Sc4CN (P2/m)
functional: r2SCAN
volume of the unit cell: 101.5 Å³
number of formula units Z: 1

chalcopyrite cadmium germanium arsenide
functional: r2SCAN
unit-cell volume (Z = 4): 404.2 Å³